r2SCAN+rVV10 run on Zr2TiSe6 (C2/m, #12) finished: unit cell volume = 441.3 Å³, number of formula units Z = 2, volume per atom = 24.52 Å³
r2SCAN meta-GGA run on Co18Au20Ge3 (I4/mmm, #139) finished: unit cell volume = 1189 Å³, number of formula units Z = 2
r2SCAN meta-GGA run on CsRbIn2O2 (Cm, #8) finished: unit cell volume (12 atoms) = 320.3 Å³, volume per atom = 26.69 Å³
DFT (PBEsol) run on AlB2-type magnesium diboride finished: unit cell volume = 28.45 Å³, number of formula units Z = 1, volume per atom = 9.482 Å³
r2SCAN meta-GGA run on Mg3Cd3O2 (P-3m1, #164) finished: cell volume = 121.4 Å³, number of formula units Z = 1
r2SCAN meta-GGA run on B2 PdCu finished: unit cell volume = 26.46 Å³, number of atoms in the cell = 2
r2SCAN meta-GGA run on AlTiTaO6 (P4_2nm, #102) finished: unit cell volume (18 atoms) = 185.6 Å³, volume per atom = 10.31 Å³
PBEsol+D3 run on B4P2AsSb (P3m1) finished: cell volume = 107.1 Å³, number of formula units Z = 1
r2SCAN meta-GGA run on MnCo2Ru (F-43m, #216) finished: unit cell volume (16 atoms) = 201.0 Å³, volume per atom = 12.56 Å³
DFT (PBE) run on MgSeO4 (Cmcm) finished: volume of the conventional unit cell (Z = 4) = 306.5 Å³, volume per atom = 12.77 Å³
r2SCAN meta-GGA run on Mg5PdCd4Si10P20 (I-4) finished: conventional cell volume (80 atoms) = 1654 Å³, volume per atom = 20.68 Å³
r2SCAN meta-GGA run on Zr3C2Si (P6_3/mmc, #194) finished: volume of the conventional unit cell = 182.6 Å³, number of formula units Z = 2
r2SCAN meta-GGA run on Ba2Ga2O5 (Imma, #74) finished: volume of the unit cell = 519.7 Å³, number of atoms in the cell = 36
r2SCAN+rVV10 run on BaSc15Te16 (P-3m1, #164) finished: unit cell volume (32 atoms) = 846.4 Å³
DFT (PBE) run on KLiNb2O6 (R3, #146) finished: unit cell volume (hexagonal axes) = 391.7 Å³, number of formula units Z = 3
rev-vdW-DF2 run on BaRhInSn (R3m, #160) finished: unit cell volume (hexagonal axes, Z = 3) = 349.9 Å³, volume per atom = 29.16 Å³